Computed values

compound; symmetry; case; functional; remark; result
NaBr·2H₂O; P2₁/c; interstitial hydrogen (Hᵢ), in the growth that favours it most; r2SCAN+rVV10 with HSE06 band edges; -; "formation energy with Fermi level at valence band top (charge +1) -1.07 eV; formation energy with Fermi level at valence band top (charge -1) 5.74 eV"
Zn₂TeSe; I4̄2d; fluorine-for-selenium substitution (F_Se), in the growth that favours it most; r2SCAN+rVV10 with HSE06 band edges; -; "formation energy with Fermi level at valence band top (charge +1) 0.34 eV; formation energy with Fermi level at valence band top (charge 0) 2.13 eV; formation energy with Fermi level at valence band top (charge -1) 3.13 eV"
Cs2GeCl6; Fm-3m; F on Cl's site, in the growth that favours it most; r2SCAN+rVV10 with HSE06 band edges; -; formation energy with Fermi level at valence band top (charge 0) 0.14 eV
Ca₂ZrTiSi₂O₁₀; P1̄; manganese-for-zirconium substitution (Mn_Zr), in the growth that favours it most; r2SCAN with HSE06 band edges; further charges may be stable; formation energy with Fermi level at valence band top (charge -2) 7.45 eV
chalcopyrite AgAlS₂; -; interstitial silver (Agᵢ), in the growth that favours it most; r2SCAN with HSE06 band edges; -; "formation energy with Fermi level at valence band top (charge +1) -0.10 eV; formation energy with Fermi level at valence band top (charge -1) 5.79 eV"
RhSbSe; P213; S on Se's site, in the growth that favours it most; r2SCAN with HSE06 band edges; -; formation energy with Fermi level at valence band top (charge 0) 0.12 eV
Ag2Zn3F8; C2/m; interstitial Ag, in the growth that favours it most; r2SCAN with HSE06 band edges; -; formation energy with Fermi level at valence band top (charge +1) -1.36 eV
Sr₃Ga₃SbSi₂O₁₄; P321; hydrogen at an interstitial site (Hᵢ), in the growth that favours it most; r2SCAN with HSE06 band edges; -; "formation energy with Fermi level at valence band top (charge +1) -2.31 eV; formation energy with Fermi level at valence band top (charge -1) 6.63 eV"
barium strontium tungsten oxide (Ba₂SrWO₆); C2/m; fluorine-for-oxygen substitution (F_O), site 4i at 0.28 0 0.21, in the growth that favours it most; r2SCAN with HSE06 band edges; further charges may be stable; "formation energy with Fermi level at valence band top (charge +1) -2.88 eV; formation energy with Fermi level at valence band top (charge 0) 0.88 eV"
kieserite (MgSO₄·H₂O); -; magnesium vacancy defect (Vac_Mg), in the growth that favours it most; r2SCAN with HSE06 band edges; -; "formation energy with Fermi level at valence band top (charge +2) 2.59 eV; formation energy with Fermi level at valence band top (charge +1) 2.90 eV; formation energy with Fermi level at valence band top (charge -1) 4.59 eV; formation energy with Fermi level at valence band top (charge -2) 7.53 eV"
Th₂O(PO₄)₂; Cmce; sulfur-for-oxygen substitution (S_O), site 8f at 0 0.05 0.62, in the growth that favours it most; r2SCAN with HSE06 band edges; further charges may be stable; "formation energy with Fermi level at valence band top (charge +3) -3.70 eV; formation energy with Fermi level at valence band top (charge +2) -3.03 eV; formation energy with Fermi level at valence band top (charge +1) -0.53 eV; formation energy with Fermi level at valence band top (charge 0) 0.86 eV; formation energy with Fermi level at valence band top (charge -2) 11.30 eV"
mercury cadmium oxide (HgCdO₂); C2/m; chlorine-for-oxygen substitution (Cl_O), in equilibrium with the phases into which the crystal would decompose; r2SCAN with HSE06 band edges; "further charges may be stable; The perfect crystal gains by a distortion that a defect or a carrier set off in another calculation, so it is probably unstable at 0 K, and these numbers are for the undistorted form"; "formation energy with Fermi level at valence band top (charge 0) 2.06 eV; formation energy with Fermi level at valence band top (charge -1) 4.58 eV"
geikielite (MgTiO₃); -; lithium-for-magnesium substitution (Li_Mg), in the growth that favours it most; r2SCAN with HSE06 band edges; -; "formation energy with Fermi level at valence band top (charge 0) 2.02 eV; formation energy with Fermi level at valence band top (charge -1) 3.00 eV"
cadmium zinc sulfide (CdZn₃S₄); P4̄3m; aluminum-for-zinc substitution (Al_Zn), in the growth that favours it most; r2SCAN with HSE06 band edges; -; "formation energy with Fermi level at valence band top (charge +1) -1.82 eV; formation energy with Fermi level at valence band top (charge 0) 1.08 eV"
w-InN; -; zinc-for-indium substitution (Zn_In), in equilibrium with the phases into which the crystal would decompose; r2SCAN with HSE06 band edges; -; "formation energy with Fermi level at valence band top (charge 0) 2.12 eV; formation energy with Fermi level at valence band top (charge -1) 2.21 eV"
CdSnP₂ chalcopyrite; -; oxygen-for-phosphorus substitution (O_P), in the growth that favours it most; r2SCAN+rVV10 with HSE06 band edges; -; "formation energy with Fermi level at valence band top (charge +1) 1.20 eV; formation energy with Fermi level at valence band top (charge -1) 2.86 eV"
alpha-BiTaO₄; -; interstitial oxygen (Oᵢ), in the growth that favours it most; r2SCAN with HSE06 band edges; -; "formation energy with Fermi level at valence band top (charge +2) 0.33 eV; formation energy with Fermi level at valence band top (charge +1) 1.25 eV; formation energy with Fermi level at valence band top (charge 0) 2.45 eV; formation energy with Fermi level at valence band top (charge -1) 4.96 eV; formation energy with Fermi level at valence band top (charge -2) 6.80 eV"
Y₂MgSe₄ spinel; -; interstitial yttrium (Yᵢ), in the growth that favours it most; r2SCAN+rVV10 with HSE06 band edges; further charges may be stable; "formation energy with Fermi level at valence band top (charge +3) -4.21 eV; formation energy with Fermi level at valence band top (charge +2) -2.61 eV; formation energy with Fermi level at valence band top (charge +1) -0.55 eV; formation energy with Fermi level at valence band top (charge 0) 1.59 eV"
NaPrTe2; Fd-3m; Mg on Na's site, in the growth that favours it most; r2SCAN+rVV10 with HSE06 band edges; -; "formation energy with Fermi level at valence band top (charge +1) -1.03 eV; formation energy with Fermi level at valence band top (charge 0) 0.57 eV"